Fe2Ir3 intermetallic (#166), (0001)-oriented surface by RPBE -> RPBE E_ads(O2, molecular) -0.46 eV